DFT results

When Fe2Al (I41/amd) is calculated with DFT-r2SCAN, the μ_0M is 1.55 T and the Fermi-level spin polarization is -26 %. When TiFeRuRh (F-43m) is calculated with DFT-r2SCAN, the μ_0M is 1.00 T and the Fermi-level spin polarization is -25 %. We ran r2SCAN+U on TlPu3O9 (P-1) and found that its μ_0M is 0.37 T. We ran r2SCAN+rVV10 on Bi2CuUS6 (R3) and found that its μ_0M is 0.047 T. When ZrFe4Al (F-43m) is calculated with DFT-r2SCAN, the μ_0M is 1.07 T and the Fermi-level spin polarization is -22 %. When CaCoSi4O10 (Ccce) is calculated with r2SCAN+U, the μ_0M is 0.17 T. We ran DFT-r2SCAN on Hf2Co17 (R-3m) and found that its μ_0M is 1.42 T and its Fermi-level spin polarization is -50 %. We ran r2SCAN+rVV10 on Y6ZnSb2 (P-62m) and found that its μ_0M is 0.28 T and its Fermi-level spin polarization is 34 %. We ran DFT-r2SCAN on Ce2PtSi2 (C2/m) and found that its μ_0M is 0.23 T and its Fermi-level spin polarization is 59 %. We ran DFT-r2SCAN on FeCo6Si3 (P21/m) and found that its μ_0M is 1.10 T and its Fermi-level spin polarization is 49 %. We ran DFT-r2SCAN on Ta4MnNi (I422) and found that its μ_0M is 0.17 T and its Fermi-level spin polarization is -4 %. We ran r2SCAN+U on NiV11O18 (P1) and found that its μ_0M is 0.73 T and its Fermi-level spin polarization is 100 %. We ran r2SCAN+rVV10 on Fr2PuO2Cl4 (C2/m) and found that its μ_0M is 0.088 T. When EuMoF6 (R-3) is calculated with r2SCAN+U, the μ_0M is 0.77 T and the Fermi-level spin polarization is 100 %. We ran r2SCAN+U on Ba3Fe2IrO9 (P6_3mc) and found that its μ_0M is 0.17 T. We ran r2SCAN+U on MnF3 (P4/m) and found that its μ_0M is 0.79 T.